Simulation summary

[PET-OMat-S (machine-learned potential)] BeOsSi in I4mm: cell volume (Z = 2) = 68.96 Å³
[GGA-PBEsol] TiNbNi2 in Imma: unit-cell volume (16 atoms) = 217.2 Å³
[r²SCAN0] SrZnZr7O16 in P1: unit-cell volume = 312.0 Å³, number of atoms in the cell = 25
[r²SCAN] In3Ti8O17 in C2/m: volume of the conventional unit cell (Z = 2) = 727.4 Å³, volume per atom = 12.99 Å³
[r²SCAN] Pr4SmN5 in I4: unit cell volume (Z = 2) = 349.0 Å³
[GGA-PBEsol] Bi2Se2Te in I4/mmm: cell volume (Z = 2) = 293.6 Å³, volume per atom = 29.36 Å³
[r²SCAN+rVV10] SiPN3 in P2_1: unit cell volume = 110.8 Å³, number of formula units Z = 2
[PET-MAD-S 1.6 (machine-learned potential)] rhombohedral Sb in R-3m: unit cell volume (hexagonal axes) = 190.1 Å³, number of atoms in the cell = 6